Simulation summary

- PtTiO4 (Cmmm, #65), temperature: 300: Boltzmann equation in r²SCAN+U κ_l,avg (300 K, phonon BTE, r2SCAN+U) 28.50 W/mK, lattice thermal conductivity along the least conductive direction at 300 K (BTE, r2SCAN+U) 18.33 W/mK, lattice thermal conductivity anisotropy κ_max/κ_min at 300 K (r2SCAN+U, BTE) 2.63, mean phonon Γ/ω at 300 K (r2SCAN+U BTE) 1.93 %, wave-like tunneling fraction of the lattice thermal conductivity at 300 K from the Boltzmann transport equation with r2SCAN+U 1.35 %